Computed values

Calculations on AlSe3Y (space group Pm) with r²SCAN+rVV10 yield an electron density-of-states effective mass of 1.3 m0, a conduction-band effective DOS at room temperature of 3.9e+19 cm^-3, an energy separation to the next conduction band of 0.69 eV, a mh of 0.72 m0, a hole density-of-states effective mass of 2.9 m0 and a valence-band effective DOS at room temperature of 1.2e+20 cm^-3.
Calculations on MnNi3Zr2 (space group P63/mmc) with r²SCAN yield an elastic shear modulus of 70.4 GPa, a modulus of elasticity in tension of 183 GPa, a Poisson coefficient of 0.30, a calculated density of 7.94 g/cc, a K of 153 GPa and an elastic anisotropy (universal index) of 0.50.
With r²SCAN, we obtain for AlCNi2Ru (space group P4/mmm) a C33 of 526.9 GPa, a C44 of 87.13 GPa, a Poisson's ratio (Voigt–Reuss–Hill average) of 0.313, a polycrystalline P-wave velocity of 6.986 km s⁻¹, an aggregate shear-wave velocity VS of 3.646 km s⁻¹ and an elastic-constant Debye temperature TD of 542.7 K.
Calculations on BaCoO6Ru (space group P312) with r²SCAN+U yield a 2p orbital population per O atom (occupied states) of 4.8 and an occupied O 2p band center relative to the valence band maximum of -3.22 eV.
With r²SCAN, we obtain for PdZn3Zr4 (space group P4/mmm) a 4d orbital population per Zr atom (occupied states) of 3.4, an occupied Zr 4d band center relative to the Fermi level of -1.96 eV, a 4d orbital population per Pd atom (occupied states) of 9.2, an occupied Pd 4d band center relative to the Fermi level of -3.86 eV, a 3d orbital population per Zn atom (occupied states) of 9.9 and an occupied Zn 3d band center relative to the Fermi level of -7.41 eV.
Calculations on K2ScNpS4 (space group P2/m) with r²SCAN+rVV10 yield a calculated bandgap of 0.13 eV.
Calculations on Mn2RhAuSb2 (space group P-4m2) with PBEsol yield a density of states within about 0.2 eV of the Fermi energy of 0.314 states/eV per atom, a spin polarization near EF of 76.56 % and a maximum local spin moment of 3.719 μB.
With r²SCAN, we obtain for CuPt2Sn (space group Pmmn) a DOS(EF) (with SOC) of 0.30 per eV per atom.
Calculations on CaAg2GaS4 (space group I-42m) with WC yield a density of states within about 0.2 eV of the Fermi energy of 0.300 states/eV per atom.
Calculations on Ta2Se5 (space group Pmmn) (-3% biaxial strain in the (001) plane) with GLLB-SC yield an electron effective mass m* of 0.36 m0.
Calculations on SmErIn2Se4 (space group P2/m) with r²SCAN+rVV10 yield a ΔE(VB1–VB2) of 0.93 eV.
With r²SCAN, we obtain for LaNiRhGaAs (space group P4/nmm) a ρλ along the worst axis of 15.5 ×10⁻¹⁶ Ω m².
With r²SCAN+rVV10, we obtain for I6Li2Nb (space group R-3) an E_hull of 11 meV per atom, an atomization energy per atom of 3.00 eV per atom, a calculated density of 4.86 g/cc and a formation energy per atom including spin-orbit coupling of -0.902 eV per atom.
Calculations on EuIrSn2 (space group Cmcm) with r²SCAN yield a ρλ along the worst axis of 48.9 ×10⁻¹⁶ Ω m².
Calculations on CS2Sc4Se (space group I4/mmm) with LDA yield a density of states within about 0.4 eV of the Fermi energy of 0.337 states/eV per atom.
With PBEsol+SOC, we obtain for ClEuH (space group P4/nmm) a net spin moment of 2.32 μB per atom.
With r²SCAN + spin-orbit coupling, we obtain for conduction-band electrons in CrN2 (space group P-6m2) (remark: The undoped crystal's own electrons and holes change the coefficient by 10 μV/K or more up to 10¹⁸ per cm³ at 600 K and up to 10²⁰ at 900 K, and the second set's often at heavier doping and lower temperature too. Those values, of which some even have their sign reversed, hang on the gap, and on giving electrons and holes the same relaxation time. r2SCAN usually makes a gap too narrow. HSE06 gives these bands a gap of 0.47 eV) a max. power factor/τ (T = 300 K) of 9.0 ×10¹⁰ W/(m K² s), a max. power factor/τ (T = 600 K) of 37 ×10¹⁰ W/(m K² s) and a max. power factor/τ (T = 900 K) of 72 ×10¹⁰ W/(m K² s).
With r²SCAN, we obtain for ZnAlF5·2H2O (space group Imma) a mass-specific isochoric heat capacity at 298 K of 0.951 J g⁻¹ K⁻¹.
Calculations on HfNiRuSi2 (space group Cccm) with SCAN (remark: doubtful: it includes the strain energy of another functional's geometry) yield a formation energy per atom of -0.78 eV per atom.
With r²SCAN, we obtain for Cd2O8TcU (space group Cmmm) an E_hull of 51 meV per atom, an atomization energy per atom of 5.07 eV per atom, a calculated density of 7.15 g/cc and a formation energy per atom including spin-orbit coupling of -2.036 eV per atom.
Calculations on Cl8NaNpTl2 (space group P2/m) with r²SCAN+rVV10 yield a calculated Eg^SOC of 0.00 eV.
Calculations on AsCl6KSr (space group P312) with HSE06 yield a calculated bandgap of 4.46 eV.
Calculations on p-type transport in AlIn3O6 (space group R-3) with HSE06 + spin-orbit coupling yield a Seebeck coefficient (1e+18 cm⁻³ doping, 300 K) of 765 uV/K, a Seebeck coefficient (1e+19 cm⁻³ doping, 300 K) of 567 uV/K, a Seebeck coefficient (1e+20 cm⁻³ doping, 300 K) of 368 uV/K and a Seebeck coefficient (1e+21 cm⁻³ doping, 300 K) of 168 uV/K.
With r²SCAN+rVV10, we obtain for MnSnTe4Tl2 (space group I-42m) a maximum integrated spin magnetization within an atomic sphere of 4.39 μB.